First-principles data

According to r2SCAN, Ge2Ni9Si in P4/mmm (remark: metallic, and in good metals electrons carry most of the heat) has a bulk over shear modulus of 2.14, a longitudinal sound speed of 6.35 km/s, a transverse sound speed of 3.41 km/s, a mean sound speed of 3.81 km/s, a Debye temperature of 512 K and a minimum lattice thermal conductivity of 1.5 W/(m K).
According to rVV10, EuKS4Si in P2_1 has a spin moment of Eu of 6.35 μB.
At the r2SCAN level, Au2GaZr in I4/mmm shows an electrons per atom (filled shells, Au 5d) of 9.6, a band centre from the Fermi level (filled shells, Au 5d) of -5.24 eV, an electrons per atom (filled shells, Zr 4d) of 3.1, a band centre from the Fermi level (filled shells, Zr 4d) of -2.91 eV, an electrons per atom (filled shells, Ga 4s) of 1.3 and a band centre from the Fermi level (filled shells, Ga 4s) of -6.62 eV.
According to r2SCAN, Rb3Ag2HgF9 in P-3m1 has a sizes of spin moments (with spin-orbit coupling, Ag) of 0.38 μB.